crystal; space group; case; theory; remark; result
Tl2Se3; C2/c; holes; r²SCAN + spin-orbit coupling; The undoped crystal's own electrons and holes change the coefficient by 10 μV/K or more up to 10¹⁸ per cm³ at 600 K and up to 10¹⁹ at 900 K, and the second set's often at heavier doping and lower temperature too. Those values, of which some even have their sign reversed, hang on the gap, and on giving electrons and holes the same relaxation time. r2SCAN usually makes a gap too narrow. HSE06 gives these bands a gap of 0.97 eV; "thermoelectric power at room temperature and a carrier density of 1e+18 cm⁻³ 567 uV/K; thermoelectric power at room temperature and a carrier density of 1e+19 cm⁻³ 369 uV/K; thermoelectric power at room temperature and a carrier density of 1e+20 cm⁻³ 180 uV/K; thermoelectric power at room temperature and a carrier density of 1e+21 cm⁻³ 88 uV/K"
ordered In₀.₇₅Al₀.₂₅Sb; P-43m, No. 215; negative charge carriers (e⁻); HSE06 + spin-orbit coupling; -; "thermoelectric power at room temperature and a carrier density of 1e+18 cm⁻³ -120 uV/K; thermoelectric power at room temperature and a carrier density of 1e+19 cm⁻³ -43 uV/K; thermoelectric power at room temperature and a carrier density of 1e+20 cm⁻³ -61 uV/K"
Sr₂CaBN₃; P4/mmm, No. 123; negative charge carriers (e⁻); HSE06 + spin-orbit coupling; -; "thermoelectric power at room temperature and a carrier density of 1e+18 cm⁻³ -360 uV/K; thermoelectric power at room temperature and a carrier density of 1e+19 cm⁻³ -174 uV/K; thermoelectric power at room temperature and a carrier density of 1e+20 cm⁻³ -51 uV/K"
BeCdSn₂As₄; I-42m, No. 121; negative charge carriers (e⁻); r²SCAN + spin-orbit coupling; The undoped crystal's own electrons and holes change the coefficient by 10 μV/K or more up to 10¹⁸ per cm³ at 600 K and up to 10¹⁹ at 900 K, and the second set's often at heavier doping and lower temperature too. Those values hang on the gap, and on giving electrons and holes the same relaxation time. r2SCAN usually makes a gap too narrow. HSE06 gives these bands a gap of 0.60 eV; "thermoelectric power at room temperature and a carrier density of 1e+18 cm⁻³ -312 uV/K; thermoelectric power at room temperature and a carrier density of 1e+19 cm⁻³ -136 uV/K; thermoelectric power at room temperature and a carrier density of 1e+20 cm⁻³ -41 uV/K"